Simulation summary

## WMoS2Se2 (Pm, monoclinic)
MACE-MPA-0+D3(BJ) (machine-learned potential) results
unit-cell volume: 115.2 Å³
number of formula units Z: 1

## antiperovskite Ni3InN
DFT-r2SCAN results
volume of the conventional unit cell: 56.50 Å³
number of atoms in the cell: 5
volume per atom: 11.30 Å³

## NiPdZn2As2 (P-4m2, tetragonal)
DFT (LDA) results
unit cell volume (Z = 1): 92.74 Å³

## CsKPdC2 (P3m1)
DFT (LDA) results
cell volume: 124.0 Å³
number of formula units Z: 1

## Y5Cu2Al (I4/mcm, tetragonal)
DFT-r2SCAN results
conventional cell volume: 798.1 Å³
number of atoms in the cell: 32

## NaLiH2S2 (C2, monoclinic)
DFT-r2SCAN results
volume of the conventional unit cell (12 atoms): 219.0 Å³

## La2RuP (Amm2, orthorhombic)
PET-OMAD-S (machine-learned potential) results
remark: doubtful: it relaxed to a cell whose proportions differ from the given one's by over 8%
cell volume: 188.1 Å³
number of atoms in the cell: 8
volume per atom: 23.51 Å³

## L12 VPt3
SevenNet-l3i5 (machine-learned potential) results
unit-cell volume: 60.50 Å³
number of formula units Z: 1